First-principles data

[r2SCAN+rVV10] Ba2ZrSe2S2 (#139): shear modulus = 30 GPa, elastic modulus (E) = 78 GPa
[DFT-r2SCAN] Na3MoO3N (#31): refractive index for light polarized along the a axis = 1.626, refractive index n_b (E ∥ b) = 1.610, refractive index n_c (E ∥ c) = 1.722